{"compound": "orthorhombic AlCaGaZn2", "space_group": "#44", "method": "r²SCAN", "formation energy [eV per atom]": -0.38}
{"compound": "monoclinic Cl8CsCu2Tc", "space_group": "#12", "method": "r²SCAN+rVV10", "formation energy [eV per atom]": -1.13}
{"compound": "orthorhombic Nb2Pt3Ta", "space_group": "#51", "method": "r²SCAN", "formation energy [eV per atom]": -0.72}
{"compound": "orthorhombic Cu3RbS5Y2", "space_group": "#63", "method": "r²SCAN", "formation energy [eV per atom]": -1.45}
{"compound": "NaHg2GaTe4", "space_group": "I-42m", "method": "HSE06+D3", "formation energy [eV per atom]": -0.40}
{"compound": "La2Au2Zn4InGa", "space_group": "C222", "method": "r²SCAN", "formation energy [eV per atom]": -0.54}
{"compound": "trigonal As3B3GaSb", "space_group": "#156", "method": "DFT-LDA", "formation energy [eV per atom]": 0.16}
{"compound": "cubic F6K2S", "space_group": "#225", "method": "r²SCAN", "formation energy [eV per atom]": -2.24}
{"compound": "monoclinic B2Rh5", "space_group": "#15", "method": "r²SCAN", "formation energy [eV per atom]": -0.23}
{"compound": "SrYAgSe3", "space_group": "Cmcm", "method": "r²SCAN", "formation energy [eV per atom]": -1.75}
{"compound": "monoclinic BrRhTe", "space_group": "#12", "method": "TPSS", "remark": "doubtful: it includes the strain energy of another functional's geometry", "formation energy [eV per atom]": -0.42}
{"compound": "tetragonal La5Si4", "space_group": "#92", "method": "GGA-PBEsol", "formation energy [eV per atom]": -0.70}